First-principles data

Calculations on BaYCuSe3 (Cmcm) with r2SCAN+rVV10 yield a field gradient Vzz (Ba) of 1.65 ×10²¹ V/m², a field gradient's asymmetry (Ba) of 0.35, a quadrupole coupling size (Ba) of 9.44 MHz, a highest NQR line (Ba) of 4.82 MHz, a field gradient Vzz (Y) of 1.11 ×10²¹ V/m² and a field gradient's asymmetry (Y) of 0.43.

Calculations on Y2Cu3Al5 (Ibam) with r²SCAN yield a field gradient Vzz (Y) of 3.85 ×10²¹ V/m² and a field gradient's asymmetry (Y) of 0.08.

With r²SCAN, we obtain for SrRuRh2Ga4 (R-3m) a field gradient Vzz (Sr) of -1.45 ×10²¹ V/m², a field gradient's asymmetry (Sr) of 0.00, a quadrupole coupling size (Sr) of 10.7 MHz, a highest NQR line (Sr) of 1.78 MHz, a field gradient Vzz (Ru) of -2.92 ×10²¹ V/m² and a field gradient's asymmetry (Ru) of 0.00.

Calculations on Na4Ni3MnO8 (C2/m) with r2SCAN+U yield a field gradient Vzz (Mn) of -2.09 ×10²¹ V/m², a field gradient's asymmetry (Mn) of 0.35, a quadrupole coupling size (Mn) of 16.6 MHz and a highest NQR line (Mn) of 4.88 MHz.

Calculations on KTlCo2Cl6 (C2/c) with r2SCAN+U+rVV10 yield a field gradient Vzz (Co) of -0.75 ×10²¹ V/m², a field gradient's asymmetry (Co) of 0.92, a quadrupole coupling size (Co) of 7.61 MHz and a highest NQR line (Co) of 1.48 MHz.

Calculations on Ni9Sb2As (P4/mmm) with r²SCAN yield a field gradient Vzz (Sb) of 0.57 ×10²¹ V/m², a field gradient's asymmetry (Sb) of 0.00, a quadrupole coupling size (Sb) of 7.49 MHz, a highest NQR line (Sb) of 2.25 MHz, a field gradient Vzz (As) of -1.13 ×10²¹ V/m² and a field gradient's asymmetry (As) of 0.00.

With r²SCAN, we obtain for Ba2Ga3Sn (Fmmm) a field gradient Vzz (Sn) of -11.0 ×10²¹ V/m² and a field gradient's asymmetry (Sn) of 0.15.

With r²SCAN, we obtain for NbMo4Ir5 (P4/mmm) a field gradient Vzz (Nb) of -3.21 ×10²¹ V/m², a field gradient's asymmetry (Nb) of 0.00, a quadrupole coupling size (Nb) of 24.8 MHz and a highest NQR line (Nb) of 4.14 MHz.

Calculations on Pt2GeSi2 (P21/m) with r²SCAN yield a field gradient Vzz (Ge) of 9.48 ×10²¹ V/m², a field gradient's asymmetry (Ge) of 0.63, a quadrupole coupling size (Ge) of 44.9 MHz and a highest NQR line (Ge) of 7.24 MHz.

Calculations on ZrAu6Zn5 (Cmmm) with r²SCAN yield a field gradient Vzz (Zr) of -2.20 ×10²¹ V/m², a field gradient's asymmetry (Zr) of 0.34, a quadrupole coupling size (Zr) of 9.38 MHz and a highest NQR line (Zr) of 2.75 MHz.

Calculations on Y2AlB2 (Cmmm) with r²SCAN yield a field gradient Vzz (B) of 0.90 ×10²¹ V/m², a field gradient's asymmetry (B) of 0.46, a quadrupole coupling size (B) of 0.887 MHz and a highest NQR line (B) of 0.459 MHz.

With r²SCAN, we obtain for ZnSnSi2O6 (C2/c) a field gradient Vzz (Zn) of 11.5 ×10²¹ V/m², a field gradient's asymmetry (Zn) of 0.49, a quadrupole coupling size (Zn) of 33.9 MHz, a highest NQR line (Zn) of 9.74 MHz, a field gradient Vzz (Sn) of -22.3 ×10²¹ V/m² and a field gradient's asymmetry (Sn) of 0.46.

Calculations on LaY3Bi4 (Cmmm) with r2SCAN+rVV10 yield a field gradient Vzz (La) of -0.48 ×10²¹ V/m², a field gradient's asymmetry (La) of 0.10, a quadrupole coupling size (La) of 2.39 MHz and a highest NQR line (La) of 0.511 MHz.

Calculations on Rb3Li2PbCl9 (P-3m1) with r2SCAN+rVV10 yield a field gradient Vzz (Li) of 0.136 ×10²¹ V/m², a field gradient's asymmetry (Li) of 0.00, a quadrupole coupling size (Li) of 0.131 MHz, a highest NQR line (Li) of 0.066 MHz, a field gradient Vzz (Pb) of 0.21 ×10²¹ V/m² and a field gradient's asymmetry (Pb) of 0.00.

With r2SCAN+rVV10, we obtain for Ag3VS4 (P-43m) a field gradient Vzz (Ag) of -4.86 ×10²¹ V/m², a field gradient's asymmetry (Ag) of 0.00, a field gradient Vzz (V) of 0.00 ×10²¹ V/m², a field gradient Vzz (S) of -0.58 ×10²¹ V/m², a field gradient's asymmetry (S) of 0.00 and a quadrupole coupling size (S) of 0.980 MHz.

With r2SCAN+rVV10, we obtain for NaYSn2Br8 (P2/m) a field gradient Vzz (Sn) of -3.32 ×10²¹ V/m² and a field gradient's asymmetry (Sn) of 0.91.

With r²SCAN, we obtain for CaRuIrP2 (I-4m2) a field gradient Vzz (P) of 3.25 ×10²¹ V/m² and a field gradient's asymmetry (P) of 0.75.

With r²SCAN, we obtain for GdCuAs2 (P4/nmm) a field gradient Vzz (Gd) of 2.21 ×10²¹ V/m², a field gradient's asymmetry (Gd) of 0.00, a quadrupole coupling size (Gd) of 67.9 MHz, a highest NQR line (Gd) of 34.0 MHz, a field gradient Vzz (Cu) of 0.86 ×10²¹ V/m² and a field gradient's asymmetry (Cu) of 0.00.

Calculations on Sr3UO6 (P21/c) with r²SCAN yield a field gradient Vzz (U) of 15.2 ×10²¹ V/m² and a field gradient's asymmetry (U) of 0.60.

With r²SCAN, we obtain for Sc2RhGe3 (Cm) a field gradient Vzz (Rh) of -3.43 ×10²¹ V/m² and a field gradient's asymmetry (Rh) of 0.26.

With r2SCAN+U, we obtain for CuRuTeO6 (C2/c) a field gradient Vzz (Cu) of -20.8 ×10²¹ V/m², a field gradient's asymmetry (Cu) of 0.19, a quadrupole coupling size (Cu) of 110 MHz, a highest NQR line (Cu) of 55.5 MHz, a field gradient Vzz (Ru) of 9.16 ×10²¹ V/m² and a field gradient's asymmetry (Ru) of 0.24.

Calculations on PbCdOCl2 (P21/c) with r²SCAN yield a field gradient Vzz (Pb) of 45.3 ×10²¹ V/m², a field gradient's asymmetry (Pb) of 0.99, a field gradient Vzz (Cd) of 8.25 ×10²¹ V/m², a field gradient's asymmetry (Cd) of 0.58, a field gradient Vzz (O) of 1.00 ×10²¹ V/m² and a field gradient's asymmetry (O) of 0.59.

With r2SCAN+U, we obtain for ZnNiPdO4 (Imma) a field gradient Vzz (Zn) of -3.80 ×10²¹ V/m², a field gradient's asymmetry (Zn) of 0.61, a quadrupole coupling size (Zn) of 11.2 MHz, a highest NQR line (Zn) of 3.16 MHz, a field gradient Vzz (Ni) of 5.75 ×10²¹ V/m² and a field gradient's asymmetry (Ni) of 0.11.

With r²SCAN, we obtain for Na4GaCl5 (C2/m) a field gradient Vzz (Ga) of 0.60 ×10²¹ V/m², a field gradient's asymmetry (Ga) of 0.61, a quadrupole coupling size (Ga) of 2.47 MHz and a highest NQR line (Ga) of 1.31 MHz.

With r²SCAN, we obtain for Ta12W (R-3m) a field gradient Vzz (W) of 17.3 ×10²¹ V/m² and a field gradient's asymmetry (W) of 0.00.

With r2SCAN+rVV10, we obtain for Pb6BiSb2I3 (C2/m) a field gradient Vzz (Bi) of -13.4 ×10²¹ V/m², a field gradient's asymmetry (Bi) of 0.01, a quadrupole coupling size (Bi) of 136 MHz, a highest NQR line (Bi) of 22.7 MHz, a field gradient Vzz (Sb) of -4.83 ×10²¹ V/m² and a field gradient's asymmetry (Sb) of 0.01.

Calculations on KNaPbCl6 (P-31c) with r2SCAN+rVV10 yield a field gradient Vzz (K) of -0.096 ×10²¹ V/m², a field gradient's asymmetry (K) of 0.00, a quadrupole coupling size (K) of 0.140 MHz, a highest NQR line (K) of 0.070 MHz, a field gradient Vzz (Na) of 0.23 ×10²¹ V/m² and a field gradient's asymmetry (Na) of 0.00.

With r2SCAN+rVV10, we obtain for CsAuThTe3 (Cmcm) a field gradient Vzz (Cs) of 3.12 ×10²¹ V/m², a field gradient's asymmetry (Cs) of 0.54, a quadrupole coupling size (Cs) of 0.259 MHz, a highest NQR line (Cs) of 0.054 MHz, a field gradient Vzz (Th) of 8.55 ×10²¹ V/m² and a field gradient's asymmetry (Th) of 0.42.

Calculations on AgSeO3 (P-1) with r2SCAN+rVV10 yield a field gradient Vzz (Ag) of 9.39 ×10²¹ V/m², a field gradient's asymmetry (Ag) of 0.72, a field gradient Vzz (Se) of -35.1 ×10²¹ V/m² and a field gradient's asymmetry (Se) of 0.17.

With r2SCAN+rVV10, we obtain for KAgZrTeSeS (P21/m) a field gradient Vzz (K) of -0.62 ×10²¹ V/m², a field gradient's asymmetry (K) of 0.85, a quadrupole coupling size (K) of 0.898 MHz, a highest NQR line (K) of 0.501 MHz, a field gradient Vzz (Ag) of 2.79 ×10²¹ V/m² and a field gradient's asymmetry (Ag) of 0.75.

Calculations on LiY2IrO6 (P21/c) with r²SCAN yield a field gradient Vzz (Li) of 0.101 ×10²¹ V/m², a field gradient's asymmetry (Li) of 0.62, a quadrupole coupling size (Li) of 0.098 MHz, a highest NQR line (Li) of 0.052 MHz, a field gradient Vzz (Y) of -7.97 ×10²¹ V/m² and a field gradient's asymmetry (Y) of 0.61.

With r²SCAN, we obtain for Sb2(SO4)3 (R-3c) a field gradient Vzz (Sb) of -26.0 ×10²¹ V/m², a field gradient's asymmetry (Sb) of 0.00, a quadrupole coupling size (Sb) of 341 MHz, a highest NQR line (Sb) of 102 MHz, a field gradient Vzz (S) of -3.92 ×10²¹ V/m² and a field gradient's asymmetry (S) of 0.63.